DFT results

With BLYP, we obtain for a Ca_Mg center in MgIrNiGa (space group No. 216) (dopant: Ca, 12.5%) a N(E) within ~0.4 eV of EF of 0.398 states/eV per atom. With AM05, we obtain for Hf3Ta2NbC6 (space group P-3m1) a N(E) within ~0.4 eV of EF of 0.282 states/eV per atom. Calculations on La2Cu2O5 (space group Pbam) (+1.6% biaxial strain in the (100) plane) with rev-vdW-DF2 yield a N(E) within ~0.4 eV of EF of 0.242 states/eV per atom. With GGA-PBEsol, we obtain for Sc2TeSe (space group No. 194) a N(E) within ~0.4 eV of EF of 0.435 states/eV per atom. Calculations on FeCoGa2 (space group No. 12) with r²SCAN (remark: doubtful) yield a N(E) within ~0.4 eV of EF of 0.592 states/eV per atom, a near-EF spin polarization of -39.31 % and a max. atomic spin moment ms of 2.096 μB. With r²SCAN+SOC, we obtain for a Zr_Hf center (8-fold site) in Hf5Ir3 (space group No. 193) (1 of 20 replaced) a N(E) within ~0.4 eV of EF of 0.815 states/eV per atom. With GGA-PBEsol, we obtain for Ni2Au3CuSn6 (space group No. 163) (4 GPa) a N(E) within ~0.4 eV of EF of 0.376 states/eV per atom. Calculations on SrPt2Al9 (space group No. 191) (in the unit cell of SrCo2Al9) with HSE yield a N(E) within ~0.4 eV of EF of 0.277 states/eV per atom. Calculations on Nb3Au2 (space group No. 139) with HISS yield a N(E) within ~0.4 eV of EF of 0.468 states/eV per atom. Calculations on a neutral v_Al center in Ti7Al6 (space group No. 166) (simulation box of 52 atoms) with HSE yield a N(E) within ~0.4 eV of EF of 0.540 states/eV per atom. With WC, we obtain for Hf3Zr2TaN6 (space group No. 156) a N(E) within ~0.4 eV of EF of 0.284 states/eV per atom. With r²SCAN, we obtain for Ni6InSn5 (space group No. 155) a N(E) within ~0.4 eV of EF of 0.495 states/eV per atom and a Γ-point frequency of the computational cell's topmost phonon branch of 252.8 cm^-1.